First-principles data

## ScTeBr (R3m)
r2SCAN+rVV10 results
ρ: 4.58 g/cm3
energy above the convex hull of competing phases: 62 meV per atom
atomisation energy per atom: 4.34 eV per atom

## Cr2RbH5S (Amm2)
DFT (r2SCAN) results
volume: 17 Å3/atom